Calculated properties

According to DFT (PBEsol), a neutral Al-on-Ni antisite defect in Al<sub>2</sub>ZnNi<sub>2</sub> (space group P4/mbm) (30-atom cell) has a density of states within about 0.4 eV of the Fermi level of 0.261 states/eV per atom.

According to r2SCAN meta-GGA, the neutral Sc vacancy (next to 3 P and 3 S) in Sc<sub>8</sub>P<sub>3</sub>S<sub>4</sub> (space group C2/m) (30-atom cell) has a density of states within about 0.4 eV of the Fermi level of 0.377 states/eV per atom.

At the DFT-LDA level, SiGe3S4 (space group Cm) shows a density of states within about 0.4 eV of the Fermi level of 0.064 states/eV per atom.

At the optPBE-vdW level, Cu substituting for Mg in Mg2In9Sn (space group P4/mmm) (1 in 4) shows a density of states within about 0.4 eV of the Fermi level of 0.435 states/eV per atom.

At the SG4 level, Sn<sub>8</sub>Ge<sub>3</sub>Pb<sub>5</sub> (space group Pm) shows a density of states within about 0.4 eV of the Fermi level of 0.197 states/eV per atom.

At the SCAN+rVV10 level, Ir<sub>3</sub>CoRh<sub>4</sub>Mn<sub>4</sub>Si<sub>4</sub> (space group P-43m) shows a density of states within about 0.4 eV of the Fermi level of 0.246 states/eV per atom, a spin polarisation near the Fermi level of 73.97 % and a largest spin moment on one atom of 3.760 μB.

At the HSE06+D3(BJ) level, O-site Cl in CoSr<sub>2</sub>O<sub>2</sub>Br<sub>2</sub> (space group I4/mmm) (1 in 10) shows a density of states within about 0.4 eV of the Fermi level of 0.055 states/eV per atom, a spin polarisation near the Fermi level of -100 %, a net spin moment of the cell of 14 μB and a largest spin moment on one atom of 2.608 μB.

According to HSE12s, Zr-site Li in ZrS (space group P4/nmm) (12.5% Li) has a density of states within about 0.4 eV of the Fermi level of 0.386 states/eV per atom.

According to r2SCAN meta-GGA, Ga-site Al in Ga<sub>2</sub>V<sub>5</sub>Si (space group I4/mcm) (12.5% Al) has a density of states within about 0.4 eV of the Fermi level of 0.556 states/eV per atom.

According to DFT (PBEsol), Ti3WAl2 (space group P4/mmm) has a density of states within about 0.4 eV of the Fermi level of 0.729 states/eV per atom.

According to HSE06 hybrid DFT, a neutral V vacancy (next to 14 V) in V3Al (space group Cmmm) (36-atom cell) has a density of states within about 0.4 eV of the Fermi level of 0.773 states/eV per atom.

At the r2SCAN+D3(BJ) level, Zn-site Li in Zn<sub>2</sub>Ag<sub>2</sub>Ba (space group I4/mmm) (1 in 10) shows a density of states within about 0.4 eV of the Fermi level of 0.471 states/eV per atom.